{"formula": "Cu2SiS3", "sg": "Cm", "xc": "r2SCAN", "cell volume V (24 atoms) [Å³]": 421.2, "volume per atom [Å³]": 17.55}
{"formula": "intermetallic YCu4Zn2", "sg": "I4/mmm", "xc": "LDA", "cell volume V (Z = 2) [Å³]": 192.9, "volume per atom [Å³]": 13.78}
{"formula": "intermetallic TaCu5", "sg": "P-62m", "xc": "N12", "cell volume V [Å³]": 76.12, "number of atoms in the cell": 6}
{"formula": "KNaV2O6 (potassium sodium vanadium oxide)", "sg": "C2/c", "xc": "r2SCAN", "cell volume V [Å³]": 594.0, "number of formula units Z": 4}
{"formula": "Sr2PbTiO6 (strontium lead titanium oxide)", "sg": "P4/mmm", "xc": "MACE-MPA-0 (machine-learned potential)", "cell volume V [Å³]": 140.0, "number of atoms in the cell": 10}
{"formula": "Rh2B (rhodium boride)", "sg": "Pnma", "xc": "MACE-MPA-0 (machine-learned potential)", "remark": "doubtful: it relaxed to a cell whose proportions differ from the given one's by over 8%", "cell volume V (12 atoms) [Å³]": 138.3}
{"formula": "Co4HfZrSi4 (cobalt hafnium zirconium silicide)", "sg": "Cmmm", "xc": "SevenNet-0 (machine-learned potential)", "cell volume V [Å³]": 269.7, "number of formula units Z": 2, "volume per atom [Å³]": 13.49}
{"formula": "WSe3", "sg": "P6/mmm", "xc": "PBE", "cell volume V (Z = 3) [Å³]": 395.9}